DFT results

Formula  Space group  Functional  R(450 nm) [%]  R(550 nm) [%]  R(633 nm) [%]  R(650 nm) [%]
Heusler ErAu2In  -  DFT-r2SCAN  56  78  81  82
Ta5Ni4P4  I4/m  DFT-r2SCAN  49  50  51  52
Sr3Cu4Al4  I-43m  DFT-r2SCAN  52  59  60  60
Ba4Pd3Pt  Pmm2  DFT-r2SCAN  40  43  41  41
Ta2Ga5  P4/mbm  DFT-r2SCAN  50  53  54  55
SrAg4Al9  I4/mcm  DFT-r2SCAN  69  71  71  71
Sr3ScZn4  P4/mmm  DFT-r2SCAN  53  51  53  54
V2Ru3Ir3  P-6m2  DFT-r2SCAN  71  66  64  64
La3MgZn4  R-3m  DFT-r2SCAN  61  67  65  64
Ti3W  P21/m  DFT-r2SCAN  50  52  54  54
MgTi2  I4/mmm  DFT-r2SCAN  66  60  58  58
LuSi  Cmcm  DFT-r2SCAN  47  43  39  39